First-principles data

* La2CoRh2Ni (C2/m), +0.8% uniaxial strain along [010]: TM electronic density of states near the Fermi level (within about 0.2 eV) 0.770 states/eV per atom
* orthorhombic Ti3VN4 (Cmmm, orthorhombic): rSCAN electronic density of states near the Fermi level (within about 0.2 eV) 0.479 states/eV per atom
* orthorhombic Hf3BN2 (Immm, orthorhombic): HSE electronic density of states near the Fermi level (within about 0.2 eV) 0.179 states/eV per atom
* cubic VWMnGe (F-43m, cubic): HSE (remark: not the ground state; doubtful) electronic density of states near the Fermi level (within about 0.2 eV) 0.458 states/eV per atom, Fermi velocity averaged over the Fermi surface 6.617 10⁵ m/s
* hexagonal TiWCAs (P-6m2, hexagonal): DFT-LDA electronic density of states near the Fermi level (within about 0.2 eV) 0.410 states/eV per atom
* hexagonal VFeSb (P63/mmc, hexagonal): PBEsol+SOC electronic density of states near the Fermi level (within about 0.2 eV) 1.396 states/eV per atom, magnitude of the largest atomic orbital magnetic moment 0.011 μ_B
* tetragonal Fe5Pt4Ni (P4/mmm, tetragonal): HSEsol electronic density of states near the Fermi level (within about 0.2 eV) 0.367 states/eV per atom, spin polarization ratio near the Fermi energy -44.55 %, largest atomic spin magnetic moment 3.491 μ_B
* orthorhombic Mg2CdY3Cu3 (Amm2, orthorhombic), -0.75% biaxial strain in the (001) plane: HISS electronic density of states near the Fermi level (within about 0.2 eV) 0.609 states/eV per atom, elastic strain energy 0.823 meV/atom, direction-averaged in-plane stress σip (positive for tension) -0.782 GPa
* tetragonal Sc2ZrPd (P4/mmm, tetragonal): HSE12s electronic density of states near the Fermi level (within about 0.2 eV) 0.791 states/eV per atom, Fermi velocity averaged over the Fermi surface 3.758 10⁵ m/s
* AlB2-type MoB2, +1.5% biaxial strain in the (11-20) plane: r2SCAN-L electronic density of states near the Fermi level (within about 0.2 eV) 0.543 states/eV per atom, Fermi velocity averaged over the Fermi surface 5.939 10⁵ m/s, elastic strain energy 7.114 meV/atom, direction-averaged in-plane stress σip (positive for tension) 8.895 GPa
* Sc5Ni (C2/m), at 2 GPa: BLYP electronic density of states near the Fermi level (within about 0.2 eV) 1.357 states/eV per atom
* monoclinic Ca2Os2Ge2C (C2/m, monoclinic), +3.6% shear strain between [010] and [001]: r2SCAN+SOC electronic density of states near the Fermi level (within about 0.2 eV) 0.332 states/eV per atom